| Compound | Symmetry | Theory | Unit cell volume [Å³] | Number of formula units Z | Volume per atom [Å³] |
|---|---|---|---|---|---|
| Sc2S | P-3m1, No. 164 | GGA-PBEsol | 60.08 | 1 | 20.03 |